r²SCAN predicts that K2UF6 in P-62m has a modulus of rigidity (Hill average) of 23.69 GPa, a Hill-averaged Young's modulus of 61.78 GPa, a c11 of 79.35 GPa, a c12 of 39.03 GPa, a c13 of 25.95 GPa and a c33 of 139.0 GPa.

r²SCAN predicts that Ba4Sr4Y4Al3SiO17N2F in Pm has a calculated band gap of 2.93 eV.

r²SCAN predicts that Mn2SiW in Fm-3m (remark: doubtful) has an electronic density of states near the Fermi level (within about 0.2 eV) of 0.341 states/eV per atom.

r²SCAN gives Ga2Hf2Nb in P4/mbm an abs(CQ) for Nb of 49.5 MHz, a highest zero-field quadrupole resonance frequency of the Nb nuclei of 8.25 MHz, a gallium electric field gradient (Vzz) of -3.84 ×10²¹ V/m², an EFG asymmetry parameter η at the Ga site of 0.49, an abs(CQ) for Ga of 15.9 MHz and a highest zero-field quadrupole resonance frequency of the Ga nuclei of 8.24 MHz.

HSE06 + spin-orbit coupling gives n-type conduction in Cd7MgO8 in P3m1 a Seebeck coefficient at 600 K and a carrier concentration of 1e+18 cm⁻³ of -386 μV/K, a Seebeck coefficient at 600 K and a carrier concentration of 1e+19 cm⁻³ of -198 μV/K and a Seebeck coefficient at 600 K and a carrier concentration of 1e+20 cm⁻³ of -65 μV/K.

r²SCAN predicts that 2-MnP4 in P-1 has a distance to the convex hull of 0.0 meV per atom, a cohesive energy Ec of 3.70 eV per atom and a density ρ of 4.10 g cm⁻³. As measured, it has a density of 4.065 g/cm³ (triclinic 2-layer (2L), 298 K, X-ray density).

rVV10 predicts that AlBrS in Pmn21 has an atomic volume of 25.8 Å3/atom.

PET-OMat-S (machine-learned potential) gives NbTa5Mo6 in Immm a modulus of rigidity (Hill average) of 58.65 GPa, a Hill-averaged Young's modulus of 161.6 GPa, a VRH Poisson's ratio of 0.378, a polycrystalline longitudinal elastic wave velocity vl of 4.807 km/s, an aggregate shear-wave velocity VS of 2.131 km/s and a Debye temperature from elastic wave velocities of 279.3 K.

r²SCAN predicts that Al2IrPtSn2Y3 in Amm2 has an imaginary part of the interband dielectric function at 3 eV of 14 and an imaginary part of the interband dielectric function at 5 eV of 8.9.

HSE06 + spin-orbit coupling gives hole carriers in Ba3O7Ti2 in I4/mmm a Seebeck coefficient at 900 K and a carrier concentration of 1e+18 cm⁻³ of 883 μV/K, a Seebeck coefficient at 900 K and a carrier concentration of 1e+19 cm⁻³ of 685 μV/K, a Seebeck coefficient at 900 K and a carrier concentration of 1e+20 cm⁻³ of 486 μV/K and a Seebeck coefficient at 900 K and a carrier concentration of 1e+21 cm⁻³ of 288 μV/K.

r2SCAN+rVV10 gives the (102) surface of V6O11 in P-1 an E_surf of 1.35 J m-2.

r²SCAN predicts that NiRh2Te2 in Ibam has a DOS at the Fermi level of 0.34 per eV per atom.

r2SCAN+rVV10 gives LiDy2TaO6 in P21/c (remark: 4f moments left out) a net spin moment of 0.00 μB per atom.

r²SCAN gives Ba2O7Sn2Sr in I4/mmm a K/μ of 1.84, a longitudinal elastic wave velocity (vl) of 5.80 km/s, a transverse wave speed cT of 3.26 km/s, a mean sound speed of 3.63 km/s, a ΘD of 437 K and a κph,min of 1.1 W/m-K.

HSE06 + spin-orbit coupling gives n-type conduction in FO2Sb in Cc a Seebeck coefficient at 600 K and a carrier concentration of 1e+18 cm⁻³ of -485 μV/K, a Seebeck coefficient at 600 K and a carrier concentration of 1e+19 cm⁻³ of -290 μV/K and a Seebeck coefficient at 600 K and a carrier concentration of 1e+20 cm⁻³ of -119 μV/K.

r2SCAN with HSE06 band edges predicts that a K substitutional on Ba in BaN2O2Si2 in Pbcn (remark: further charges may be stable) has a (0/-) thermodynamic transition level above the valence band edge of 0.79 eV and a (0/-) thermodynamic transition level below the conduction band edge of 3.65 eV.